Calculated properties

r2SCAN+U+rVV10 run on RbFeCl4 (rubidium tetrachloroferrate(III)) (space group Pnma) finished: electric field gradient Vzz at Rb = -2.55 ×10²¹ V/m², ηQ(Rb) = 0.00, Rb quadrupolar coupling constant CQ (absolute value) = 8.22 MHz, maximum rubidium nuclear quadrupole resonance (NQR) frequency = 4.11 MHz, electric field gradient Vzz at Fe = -0.79 ×10²¹ V/m², ηQ(Fe) = 0.13
DFT-r2SCAN run on BaMg6In4 (space group P-6m2) finished: electric field gradient Vzz at Ba = -2.22 ×10²¹ V/m², ηQ(Ba) = 0.00, Ba quadrupolar coupling constant CQ (absolute value) = 12.6 MHz, maximum barium nuclear quadrupole resonance (NQR) frequency = 6.32 MHz
DFT-r2SCAN run on Fe3Co5 (space group Im-3m) finished: electric field gradient Vzz at Fe = 1.16 ×10²¹ V/m², ηQ(Fe) = 0.00
DFT-r2SCAN run on Sc3TaMn8 (space group P1) finished: electric field gradient Vzz at Ta = 5.20 ×10²¹ V/m², ηQ(Ta) = 0.67, Ta quadrupolar coupling constant CQ (absolute value) = 398 MHz, maximum tantalum nuclear quadrupole resonance (NQR) frequency = 81.3 MHz
DFT-r2SCAN run on Fr2KGdF6 (space group P-1) finished: electric field gradient Vzz at Fr = -1.69 ×10²¹ V/m², ηQ(Fr) = 0.02, electric field gradient Vzz at K = 0.041 ×10²¹ V/m², ηQ(K) = 0.23, K quadrupolar coupling constant CQ (absolute value) = 0.060 MHz, maximum potassium nuclear quadrupole resonance (NQR) frequency = 0.030 MHz
DFT-r2SCAN run on NiFe2Se4 (space group C2/m) finished: electric field gradient Vzz at Ni = 1.00 ×10²¹ V/m², ηQ(Ni) = 0.57, Ni quadrupolar coupling constant CQ (absolute value) = 3.93 MHz, maximum nickel nuclear quadrupole resonance (NQR) frequency = 2.07 MHz, electric field gradient Vzz at Fe = -4.14 ×10²¹ V/m², ηQ(Fe) = 0.19
DFT-r2SCAN run on HfAgIn2 (space group P4/mmm) finished: electric field gradient Vzz at In = -2.55 ×10²¹ V/m², ηQ(In) = 0.00, In quadrupolar coupling constant CQ (absolute value) = 47.6 MHz, maximum indium nuclear quadrupole resonance (NQR) frequency = 7.93 MHz
DFT-r2SCAN run on Mg2Pd5ZnSi2 (space group P4/mbm) finished: electric field gradient Vzz at Mg = -0.92 ×10²¹ V/m², ηQ(Mg) = 0.61, Mg quadrupolar coupling constant CQ (absolute value) = 4.45 MHz, maximum magnesium nuclear quadrupole resonance (NQR) frequency = 1.26 MHz, electric field gradient Vzz at Zn = -1.84 ×10²¹ V/m², ηQ(Zn) = 0.00